Computed values

| Compound | Space group | Case | Functional | Remark | Result |
|---|---|---|---|---|---|
| Fe<sub>20</sub>Ta<sub>3</sub>B<sub>6</sub> | Fm-3m | - | r2SCAN | - | calculated VBM–CBM gap 0.00 eV |
| SnNa<sub>3</sub>RbO<sub>4</sub> | I4<sub>1</sub>/a | - | r2SCAN + SOC | - | spin splitting of the valence band 0.00 meV; valence-band spin-splitting coefficient α 0.00 eV Å; conduction-band spin splitting 0.00 meV; conduction-band spin-splitting coefficient α 0.00 eV Å |
| FeAgF<sub>5</sub> | C2/c | - | r2SCAN+U | - | highest magnetic moment on any atom 4.01 Bohr magnetons; net magnetization 0.00 T; energy change from FM to the most stable non-FM ordering -133 meV per magnetic atom |
| CaTe(100)/TiS<sub>3</sub>(001) | - | - | r2SCAN+rVV10 with HSE06 band edges | - | valence band step from the substrate to the film 1.02 eV; conduction band step from the substrate to the film 1.96 eV |
| zirconium triselenide | Cmcm | conduction electrons | r2SCAN + SOC | The undoped crystal's own electrons and holes change the coefficient by 10 μV/K or more up to 10¹⁸ per cm³ at 600 K and up to 10¹⁹ at 900 K, and the second set's often at heavier doping and lower temperature too. Those values hang on the gap, and on giving electrons and holes the same relaxation time. r2SCAN usually makes a gap too narrow | S at carrier concentration 1e+18 cm⁻³ and T = 300 K -546 μV K⁻¹; S at carrier concentration 1e+19 cm⁻³ and T = 300 K -350 μV K⁻¹; S at carrier concentration 1e+20 cm⁻³ and T = 300 K -172 μV K⁻¹; S at carrier concentration 1e+21 cm⁻³ and T = 300 K -40 μV K⁻¹ |
| Sr3B2S6 | C2/c | - | r2SCAN+rVV10 | - | ρ 3.13 g/cm³; E<sub>hull</sub> (compound itself excluded from the hull) -11 meV/atom; cohesion energy 4.96 eV/atom |
| La2OS2 | P21/c | electrons | r2SCAN + SOC | - | S at carrier concentration 1e+18 cm⁻³ and T = 600 K -738 μV K⁻¹; S at carrier concentration 1e+19 cm⁻³ and T = 600 K -539 μV K⁻¹; S at carrier concentration 1e+20 cm⁻³ and T = 600 K -342 μV K⁻¹; S at carrier concentration 1e+21 cm⁻³ and T = 600 K -151 μV K⁻¹ |
| Sn<sub>2</sub>AuPdBa | P4/nmm | - | r2SCAN | - | absorptive part of the interband relative permittivity at 0.5 eV 33; absorptive part of the interband relative permittivity at 0.75 eV 34; absorptive part of the interband relative permittivity at 1 eV 38; absorptive part of the interband relative permittivity at 1.25 eV 36; absorptive part of the interband relative permittivity at 1.5 eV 17; absorptive part of the interband relative permittivity at 2 eV 13 |
| ZnY<sub>2</sub>S<sub>4</sub> | Pnma | - | r2SCAN | - | effective mass of holes in the a direction 0.67 m0; c-axis hole mass m<sub>h</sub>,c 1.1 m0; hole eff. mass (b direction) 1.1 m0 |
| Cr3Ni2Rh3 | Immm | - | r2SCAN | - | mean net atomic charge of Cr from Bader analysis 0.85 e; mean net atomic charge of Ni from Bader analysis -0.19 e; mean net atomic charge of Rh from Bader analysis -0.72 e |
| Sn2GeSi5 | P3m1 | +1.6% biaxial strain in the (0001) plane, other dimensions held | HSE06 | - | lowest Γ-point phonon frequency excluding acoustic modes (imaginary reported as negative) 51.45 1/cm |
| In<sub>5</sub>ZnY<sub>6</sub> | Cmmm | - | r2SCAN | - | per-atom electron population of the occupied Y(4d) states 2.2; occupied Y 4d band center relative to the Fermi level -1.95 eV; per-atom electron population of the occupied Zn(3d) states 10; occupied Zn 3d band center relative to the Fermi level -7.30 eV; per-atom electron population of the occupied In(5s) states 1.2; occupied In 5s band center relative to the Fermi level -5.93 eV |
| Si<sub>5</sub>CGe<sub>4</sub> | I-4m2 | +3.6% shear strain between [110] and [001] | LDA | - | density of states within about 0.2 eV of the Fermi energy 0.070 states/eV per atom |
| CaTiGe2O7 | C2 | +1% biaxial strain in the (001) plane | r2SCANh | - | calculated lowest direct bandgap 4.592 eV |
| ZnPd<sub>3</sub>O<sub>6</sub> | Cmmm | -1.5% uniaxial strain along [010] | mBJ | - | calculated VBM–CBM gap 0.63 eV |
| α-NaFeO2-type SrHfN2 | R-3m | holes | HSE06 + SOC | - | S at carrier concentration 1e+18 cm⁻³ and T = 600 K 538 μV K⁻¹; S at carrier concentration 1e+19 cm⁻³ and T = 600 K 344 μV K⁻¹; S at carrier concentration 1e+20 cm⁻³ and T = 600 K 181 μV K⁻¹; S at carrier concentration 1e+21 cm⁻³ and T = 600 K 88 μV K⁻¹ |
| PdHgP<sub>2</sub>O<sub>7</sub> | C2/c | - | r2SCAN + SOC | The undoped crystal's own electrons and holes change the coefficient by 10 μV/K or more up to 10¹⁸ per cm³ at 900 K, and the second set's often at heavier doping and lower temperature too. Those values hang on the gap, and on giving electrons and holes the same relaxation time. r2SCAN usually makes a gap too narrow. HSE06 gives these bands a gap of 3.38 eV; The holes are so heavy that they may hop rather than move in bands, which the calculation assumes | undoped Seebeck coefficient along the best-conducting direction at 900 K -547 μV K⁻¹; Seebeck coefficient α without doping (second most conductive axis, T = 900 K) -932 μV K⁻¹; Seebeck coefficient α without doping (third most conductive axis, T = 900 K) -830 μV K⁻¹ |
| Hf4SnC2Bi | P-6m2 | - | r2SCAN | - | unscreened Drude plasma frequency ħω_p 5.44 eV; minimum principal-axis bare plasma energy ħω_p,min 2.53 eV; lowest bulk plasmon energy 18.47 eV; localized surface plasmon resonance quality factor −ε<sub>1</sub>/ε<sub>2</sub> at 633 nm 0.09; absorptance averaged over the solar spectrum in the opaque limit 41 %; VLT (10 nm film) 31 % |
| YGdF<sub>6</sub> | P-6 | - | r2SCAN | - | effective valence band density of states (300 K) 6.9e+20 cm^-3; valence-band separation E<sub>v1</sub> − E<sub>v2</sub> within the VBM spin channel 0.03 eV; energy separation between the spin-up and spin-down valence-band maxima 0.21 eV |
| K2CeAlSi4O12 | C2/c | - | r2SCAN+U shifted to the HSE06 gap | - | RI (long-wavelength limit) 1.54; high-frequency dielectric constant 2.38; n at 589 nm 1.55; birefringence in the long-wavelength limit 0.010; Δn at 589 nm 0.011; Abbe number 70 |
| hexagonal tungsten monocarbide | - | - | r2SCAN | - | W 5d partial density of states at the Fermi level per eV per W atom 0.19; C 2p partial density of states at the Fermi level per eV per C atom 0.068 |
| Cs2LiScI6 | No. 164 | - | r2SCAN+rVV10 | - | maximum phonon wavenumber 306 1/cm; maximum ω<sub>LO</sub>(Γ) 306 1/cm; ⟨ω<sub>ph</sub>⟩ 91 1/cm; first-moment Debye temperature 174 K; width of the largest phonon bandgap 32 1/cm; zero-point energy correction 16.9 meV/atom |
| IrSb<sub>2</sub> | P2<sub>1</sub>/c | - | r2SCAN+rVV10, Reuss's bound at 300 K | - | bulk modulus in the Reuss approximation at room temperature from the r2SCAN meta-GGA 129.3 GPa |
| Sn<sub>4</sub>NiY<sub>2</sub> | Amm2 | - | r2SCAN | - | elastic constant C<sub>11</sub> 133 GPa; elastic constant C<sub>12</sub> 41.3 GPa; elastic constant C<sub>13</sub> 58.5 GPa; elastic constant C<sub>22</sub> 123 GPa; elastic constant C<sub>23</sub> 55.3 GPa; elastic constant C<sub>33</sub> 94.3 GPa |